When the Cu-Au-Zn compound CuAuZn$_{3}$ (P2$_{1}$/m, No. 11) is calculated with DFT-r2SCAN, the nearest neighbours (Cu–Zn) is 2.48 Å, the nearest neighbours (Cu–Au) is 2.60 Å and the nearest neighbours (Zn–Zn) is 2.61 Å.
We ran DFT-r2SCAN on the strontium nickel copper arsenide Sr$_{2}$Ni$_{3}$CuAs$_{4}$ (P$\bar{4}$m2, No. 115) and found that its nearest neighbours (Ni–As) is 2.40 Å, its nearest neighbours (Cu–As) is 2.49 Å and its nearest neighbours (Sr–As) is 3.21 Å.
When the Hf-Nb-Ru compound Hf$_{5}$NbRu$_{4}$ (P4/mmm, No. 123) is calculated with DFT-r2SCAN, the nearest neighbours (Hf–Ru) is 2.79 Å and the nearest neighbours (Hf–Nb) is 2.97 Å.
We ran DFT-r2SCAN on Ca(BH4)2 (P42/m) and found that its nearest neighbours (B–H) is 1.21 Å and its nearest neighbours (Ca–H) is 2.28 Å.
We ran r2SCAN+U on Cs2NiSF6 (I4/mmm) and found that its nearest neighbours (Ni–F) is 1.90 Å, its nearest neighbours (S–F) is 1.92 Å and its nearest neighbours (Cs–F) is 2.96 Å.
We ran DFT-r2SCAN on olivine-type CaGaO$_{4}$Y and found that its nearest neighbours (Ga–O) is 1.81 Å, its nearest neighbours (Y–O) is 2.22 Å and its nearest neighbours (Ca–O) is 2.31 Å.
We ran DFT-r2SCAN on the Sr-Cu-Ga-Sn compound Sr$_{2}$Cu$_{3}$GaSn$_{4}$ (P$\bar{4}$m2, No. 115) and found that its nearest neighbours (Cu–Sn) is 2.58 Å, its nearest neighbours (Ga–Sn) is 2.73 Å and its nearest neighbours (Sr–Sn) is 3.42 Å.
When the barium protactinium fluoride BaPa$_{2}$F$_{11}$ (Ibam, No. 72) is calculated with DFT-r2SCAN, the nearest neighbours (Pa–F) is 2.14 Å and the nearest neighbours (Ba–F) is 2.67 Å.
When the sodium copper fluoride Na$_{6}$CuF$_{8}$ (I4/mmm, No. 139) is calculated with r2SCAN+U, the nearest neighbours (Cu–F) is 1.91 Å and the nearest neighbours (Na–F) is 2.27 Å.
We ran DFT-r2SCAN on the samarium cobalt germanide Sm$_{3}$Co$_{2}$Ge$_{4}$ (C2/m, No. 12) and found that its nearest neighbours (Co–Ge) is 2.36 Å, its nearest neighbours (Sm–Co) is 2.98 Å and its nearest neighbours (Sm–Ge) is 3.02 Å.
When the mercury hafnium sulfide HgHfS$_{2}$ (R3m, No. 160) is calculated with r2SCAN+rVV10, the nearest neighbours (Hf–S) is 2.54 Å and the nearest neighbours (Hg–S) is 3.56 Å.
When RbKPtC2 (P3m1) is calculated with DFT-r2SCAN, the nearest neighbours (C–C) is 1.27 Å, the nearest neighbours (Pt–C) is 1.97 Å, the nearest neighbours (Rb–C) is 3.08 Å and the nearest neighbours (K–C) is 3.11 Å.
We ran DFT-r2SCAN on Zr3Nb2Ge3 (P63/mcm) and found that its nearest neighbours (Nb–Nb) is 2.72 Å and its nearest neighbours (Zr–Ge) is 2.73 Å.
We ran r2SCAN+rVV10 on C12H34B12N4 (P-1) and found that its nearest neighbours (C–H) is 1.08 Å, its nearest neighbours (H–B) is 1.20 Å and its nearest neighbours (C–N) is 1.33 Å.
When the rubidium thallium fluoride Rb$_{3}$TlF$_{7}$ (Cm, No. 8) is calculated with DFT-r2SCAN, the nearest neighbours (Tl–F) is 2.16 Å and the nearest neighbours (Rb–F) is 2.71 Å.
We ran r2SCAN+rVV10 on the rubidium thallium sulfide Rb$_{3}$TlS$_{3}$ (C2/m, No. 12) and found that its nearest neighbours (Tl–S) is 2.48 Å and its nearest neighbours (Rb–S) is 3.14 Å.
We ran DFT-r2SCAN on BiCl$_{2}$CuS (Cmcm, No. 63) and found that its nearest neighbours (Cu–S) is 2.27 Å, its nearest neighbours (Bi–S) is 2.70 Å and its nearest neighbours (Bi–Cl) is 2.74 Å.
We ran DFT-r2SCAN on the Zr-Rh-Ga compound Zr$_{2}$RhGa$_{2}$ (C2/m, No. 12) and found that its nearest neighbours (Rh–Ga) is 2.44 Å, its nearest neighbours (Ga–Ga) is 2.51 Å and its nearest neighbours (Zr–Ga) is 2.80 Å.
When the hafnium nitride Hf$_{4}$N$_{5}$ (I4/m, No. 87) is calculated with DFT-r2SCAN, the nearest neighbours (Hf–N) is 2.17 Å.
When Sr2AgGa3 (Pmm2) is calculated with DFT-r2SCAN, the nearest neighbours (Ga–Ga) is 2.53 Å, the nearest neighbours (Ag–Ga) is 2.62 Å, the nearest neighbours (Sr–Ga) is 3.39 Å and the nearest neighbours (Sr–Ag) is 3.40 Å.
We ran DFT-r2SCAN on PS$_{3}$Sc$_{6}$Se$_{2}$ (C2/m, No. 12) and found that its nearest neighbours (Sc–P) is 2.57 Å, its nearest neighbours (Sc–S) is 2.57 Å and its nearest neighbours (Sc–Se) is 2.75 Å.
When Co$_{3}$O$_{16}$P$_{4}$Sb (Pm, No. 6) is calculated with r2SCAN+U, the nearest neighbours (P–O) is 1.46 Å, the nearest neighbours (Co–O) is 1.85 Å and the nearest neighbours (Sb–O) is 1.93 Å.
When the Pd-Pt-Ag compound PdPtAg$_{14}$ (Amm2, No. 38) is calculated with DFT-r2SCAN, the nearest neighbours (Pd–Ag) is 2.85 Å, the nearest neighbours (Pt–Ag) is 2.85 Å and the nearest neighbours (Ag–Ag) is 2.86 Å.
We ran r2SCAN+U on CoHLiO$_{5}$S (P2$_{1}$/c, No. 14) and found that its nearest neighbours (H–O) is 0.97 Å, its nearest neighbours (S–O) is 1.47 Å, its nearest neighbours (Li–O) is 1.93 Å and its nearest neighbours (Co–O) is 2.04 Å.
When IP$_{7}$Ra$_{2}$ (P2$_{1}$/m, No. 11) is calculated with r2SCAN+rVV10, the nearest neighbours (P–P) is 2.15 Å, the nearest neighbours (Ra–P) is 3.42 Å and the nearest neighbours (Ra–I) is 3.57 Å.
We ran DFT-r2SCAN on the Ti-Nb-Rh compound Ti$_{6}$NbRh$_{5}$ (Immm, No. 71) and found that its nearest neighbours (Ti–Rh) is 2.64 Å and its nearest neighbours (Ti–Nb) is 2.69 Å.
We ran r2SCAN+rVV10 on AlAuBr$_{3}$Cl (P1, No. 1) and found that its nearest neighbours (Al–Cl) is 2.11 Å, its nearest neighbours (Al–Br) is 2.28 Å and its nearest neighbours (Au–Br) is 2.44 Å.
We ran DFT-r2SCAN on the lanthanum yttrium sulfide La$_{3}$Y$_{5}$S$_{8}$ (R$\bar{3}$m, No. 166) and found that its nearest neighbours (Y–S) is 2.75 Å and its nearest neighbours (La–S) is 2.91 Å.
We ran DFT-r2SCAN on the potassium copper uranium sulfide KCuUS$_{3}$ (Cmcm, No. 63) and found that its nearest neighbours (Cu–S) is 2.29 Å, its nearest neighbours (U–S) is 2.73 Å and its nearest neighbours (K–S) is 3.23 Å.
We ran r2SCAN+rVV10 on SiAsCl (R3m) and found that its nearest neighbours (Si–Cl) is 2.05 Å and its nearest neighbours (Si–As) is 2.37 Å.
When CSi$_{9}$Ti$_{15}$ (P6$_{3}$mc, No. 186) is calculated with DFT-r2SCAN, the nearest neighbours (Ti–C) is 2.16 Å, the nearest neighbours (Ti–Si) is 2.56 Å and the nearest neighbours (Ti–Ti) is 2.57 Å.
We ran r2SCAN+U+rVV10 on BrCl$_{2}$Ni (P$\bar{1}$, No. 2) and found that its nearest neighbours (Br–Br) is 2.29 Å and its nearest neighbours (Ni–Cl) is 2.38 Å.